With r²SCAN, we obtain for CuPd₆Se₂ (Fmmm) an absorption cross section per unit volume of a small sphere in water from 400 to 700 nm of 19 μm²/μm³ and an absorption cross section per unit volume of a small sphere in water from 700 to 1350 nm of 5.0 μm²/μm³.
With r²SCAN, we obtain for a neutral Cu vacancy in epsilon-Cu3Sb (Pmmn) (site 2a at 0.25 0.25 0.22, Cu-rich) a formation energy of -0.22 eV.
With LDA, we obtain for B₃CsGeO₇ (Pna2₁) a ΔH_f of -2.52 eV atom⁻¹.
Calculations on SrTi on top of a-HfO₂ with r²SCAN (remark: a learned potential made the glass; this method failed a lab check: effective work function on HfO₂) yield an effective work function of the metal on the dielectric of 3.259 eV.
With PBEsol+DMFT at 600 K with a fixed double counting, we obtain for Co₃La₂ (Cmce) a magnetic-ion share of the DMFT DOS at the gap edge where that share is smaller (0 if gapless or if a wide band sets the gap) of 0.00 % and a site-averaged persistent magnetic moment μ_Co in DMFT of 0.62 μ_B.
Calculations on Mn₃O₈Zn₂ (P6₃mc) with r2SCAN+U yield an elastic stiffness C11 of 343 GPa, an elastic stiffness C12 of 129 GPa, an elastic stiffness C13 of 106 GPa, an elastic stiffness C33 of 208 GPa and an elastic stiffness C44 of 43.1 GPa.
Calculations on Zr2O (Pnnm) with r²SCAN yield an interband imaginary permittivity ε″ at 0.5 eV of 41, an interband imaginary permittivity ε″ at 0.75 eV of 34, an interband imaginary permittivity ε″ at 1 eV of 27, an interband imaginary permittivity ε″ at 1.25 eV of 21, an interband imaginary permittivity ε″ at 1.5 eV of 17 and an interband imaginary permittivity ε″ at 2 eV of 15.
With r2SCAN+rVV10, we obtain for TiN(001) on a Ti-terminated 211 MAX-structured Ti₂SC(0001) substrate an ideal work of separation (W_sep) of 3.00 J m⁻², a work of adhesion W_ad (at most 2γ_metal) of 3.00 J m⁻² and an interfacial distance of 2.13 Å.